Computed values

We ran diffusion Monte Carlo on cohesion (with LDA's fixed nodes, against r2SCAN) on ABW-type RbAlSiO<sub>4</sub> and found that its change in cohesive energy on going from DFT to diffusion QMC is 0.06 eV/atom.